DFT results

PBEsol run on Na2AlH5 (space group P4/mmm) finished: unit cell volume = 96.54 Å³, number of atoms in the cell = 8, volume per atom = 12.07 Å³
HSE06 run on chalcopyrite AgInS2 (space group I-42d) finished: conventional cell volume (Z = 4) = 397.1 Å³
rMS-RPBEl run on Sc3SnO2 (space group P63/mmc) finished: volume of the unit cell (Z = 2) = 181.1 Å³, volume per atom = 15.09 Å³
PBEsol run on V3Co (space group Pm-3n) finished: conventional cell volume = 97.50 Å³, number of atoms in the cell = 8, volume per atom = 12.19 Å³
r2SCAN run on YBeB4 (space group Cmmm) finished: unit cell volume = 226.8 Å³, number of atoms in the cell = 24
PBEsol run on LaAu3Al3 (space group Pmmn) finished: cell volume V (14 atoms) = 266.9 Å³
r2SCAN run on W3GaC2 (space group P63/mmc) finished: volume of the conventional unit cell = 148.9 Å³, number of atoms in the cell = 12, volume per atom = 12.41 Å³
BEEF-vdW run on Ba2Zn3Ga (space group Pmm2) finished: conventional cell volume (Z = 1) = 178.4 Å³
Tersoff (force field) run on Si5C3 (space group P-43m) finished: cell volume (8 atoms) = 99.70 Å³
LDA run on CeNi (space group Pm-3m) finished: volume of the unit cell = 36.41 Å³, number of atoms in the cell = 2
rVV10 run on TaPdTe2 (space group P21/c) finished: conventional cell volume (Z = 4) = 404.5 Å³
r2SCAN+rVV10 run on CrPSe3S (space group C2/m) finished: unit-cell volume (24 atoms) = 550.8 Å³
PBEsol run on CoPd4Al5 (space group P4/mmm) finished: volume of the conventional unit cell = 135.3 Å³, number of formula units Z = 1
PET-OMat-S (machine-learned potential) run on B2Al2NP3 (space group C2) finished: unit cell volume = 215.0 Å³, number of atoms in the cell = 16
r2SCAN+rVV10 run on Ba2NiZn (space group R3m) finished: conventional cell volume (hexagonal axes, Z = 3) = 415.3 Å³
vdW-DF-cx run on Al2Ga3N3O3 (space group Pmm2) finished: conventional cell volume (Z = 1) = 132.6 Å³, volume per atom = 12.05 Å³
MACE-MPA-0 (machine-learned potential) run on Zr6NO2 (space group Pnnm) finished: unit-cell volume (18 atoms) = 290.5 Å³
PET-MAD-S 1.6 (machine-learned potential) run on Al4NPAs2 (space group R3m) finished: conventional cell volume (hexagonal axes) = 454.3 Å³, number of atoms in the cell = 24
r2SCAN run on Ti10CrBi4Sb (space group I422) finished: unit-cell volume = 609.9 Å³, number of atoms in the cell = 32, volume per atom = 19.06 Å³
PBEsol run on Co4NiPtCu2 (space group P2/m) finished: unit cell volume = 90.98 Å³, number of atoms in the cell = 8
PBEsol run on La6InGa (space group P4/mmm) finished: conventional cell volume = 235.8 Å³, number of atoms in the cell = 8
HSEsol+SOC run on IrSn2 (space group I4/mcm) finished: volume of the conventional unit cell = 229.6 Å³, number of formula units Z = 4
PBEsol run on In2GaAlSb3As (space group P1) finished: unit cell volume (8 atoms) = 239.0 Å³
mBEEF run on YBiO2Se (space group Cmcm) finished: volume of the unit cell = 362.0 Å³, number of atoms in the cell = 20
PBEsol run on TbCuAs2 (space group P4/nmm) finished: cell volume V = 143.4 Å³, number of formula units Z = 2
PBE run on NbAlN2 (space group P3m1) finished: cell volume (4 atoms) = 48.50 Å³
MS1 run on Ba2OS (space group R-3m) finished: volume of the conventional unit cell (hexagonal axes, 12 atoms) = 322.4 Å³
PBEsol run on rock-salt CdTe (space group Fm-3m) finished: unit cell volume = 216.5 Å³, number of atoms in the cell = 8
r2SCAN run on Cs2LiAg3F12 (space group R-3) finished: cell volume V (hexagonal axes, Z = 3) = 894.2 Å³
r2SCAN run on Sr16UTa6TcO24N8 (space group P1) finished: cell volume V = 833.8 Å³, number of atoms in the cell = 56, volume per atom = 14.89 Å³
r2SCAN run on ScNbCo2Sb2 (space group Pmn21) finished: unit cell volume = 213.8 Å³, number of formula units Z = 2
EAM (force field) run on Ti3Cu2Al (space group Pmmn) (remark: doubtful: it relaxed to a cell whose proportions differ from the given one's by over 8%) finished: unit-cell volume = 187.5 Å³, number of formula units Z = 2